{"formula": "CdSiN2", "sg": "Pna21", "xc": "a photodiode's simulation (drift-diffusion, with HSE06's gap and AMSET on r2SCAN's bands)", "bandwidth-efficiency product [GHz]": 0.00, "quantum efficiency at 470 nm [%]": 0.00}